1. I41/amd YPO4(110) on Fm-3m PbS(100): r2SCAN+rVV10 with HSE06 band edges valence band offset ΔEv (positive if lower in PbS) -4.23 eV, conduction band offset ΔEc (positive if lower in PbS) 3.19 eV
2. I4/mmm Ca4Sb2O(001) on Aea2 Si2CN4(100): r2SCAN+rVV10 with HSE06 band edges valence band offset ΔEv (positive if lower in Si2CN4) 2.12 eV, conduction band offset ΔEc (positive if lower in Si2CN4) -2.28 eV
3. P63/mmc BN(0001) on P63/mmc MgMoN2(0001): r2SCAN+rVV10 with HSE06 band edges valence band offset ΔEv (positive if lower in MgMoN2) -4.92 eV, conduction band offset ΔEc (positive if lower in MgMoN2) -0.687 eV
4. SrZn2P2 (0001)/t-HfO2 (101) junction: r2SCAN+rVV10 with HSE06 band edges valence band offset ΔEv (positive if lower in HfO2) 3.55 eV, conduction band offset ΔEc (positive if lower in HfO2) -1.31 eV
5. I-42d MgSiAs2(101) on F-43m ZnSe(110): r2SCAN+rVV10 with HSE06 band edges valence band offset ΔEv (positive if lower in ZnSe) 1.01 eV, conduction band offset ΔEc (positive if lower in ZnSe) 0.427 eV
6. P-6m2 GaSe(0001) on Fm-3m Na2Se(111): r2SCAN+rVV10 with HSE06 band edges valence band offset ΔEv (positive if lower in Na2Se) -0.642 eV, conduction band offset ΔEc (positive if lower in Na2Se) -1.81 eV
7. zinc selenide (110)/Ba4Sb2O (001) junction: r2SCAN+rVV10 with HSE06 band edges valence band offset ΔEv (positive if lower in Ba4Sb2O) -1.24 eV, conduction band offset ΔEc (positive if lower in Ba4Sb2O) 0.142 eV
8. xenon (110)/zinc gallate (110) junction: r2SCAN+rVV10 with HSE06 band edges valence band offset ΔEv (positive if lower in ZnGa2O4) -0.0465 eV, conduction band offset ΔEc (positive if lower in ZnGa2O4) 2.50 eV